Simulation summary

| Crystal | Symmetry | Case | Functional | Remark | Result |
|---|---|---|---|---|---|
| Ga8Al | P-1 | - | r2SCAN | - | absorption cross section per particle volume (C_abs/V) for a small sphere immersed in water, 400 to 700 nm 3.7 μm²/μm³; absorption cross section per particle volume (C_abs/V) for a small sphere immersed in water, 700 to 1350 nm 1.2 μm²/μm³ |
| amorphous tungsten-yttrium (53 at.% W and 47 at.% Y) | - | - | r2SCAN | a learned potential made the glass; the alloy has partly unmixed | dens. 9.76 g/cm3 |
| MnGaF5 | Immm | - | r2SCAN+U shifted to the HSE06 gap | - | n(0) 1.45; clamped-ion dielectric permittivity ε(∞) 2.11; n(589 nm) 1.46; Δn (long-wavelength limit) 0.015; birefringence Δn at 589 nm 0.016; Abbe coefficient 78 |
| monoclinic Au3Sn6BiSb2 | C2/m | +1.5% strain applied along the [001] axis | PET-OMat-S (machine-learned potential) | without LO-TO splitting | highest Γ-point phonon frequency 119 cm⁻¹ |
| tetragonal K2CdSiO4 | I-4 | - | r2SCAN | - | εs 14 |
| IrSn | P-3m1 | Mo substituting for Sn, 1 in 18 | optB88-vdW | doubtful: it includes the strain energy of another functional's geometry | energy of substitution 1.2 eV |
| Mn2B | I4/mcm | +3% uniaxial strain along [100] | PBEsol | - | average DOS within approximately ±0.2 eV of the Fermi level 0.776 states/eV per atom; ΔE vs. the undeformed cell 9.041 meV atom⁻¹; uniaxial stress (tension positive) 11.54 GPa |
| Ba2MgIn3 | Cm | - | r2SCAN | - | lowest q = 0 optical phonon frequency ν_opt (minus sign if imaginary) 56.33 cm⁻¹ |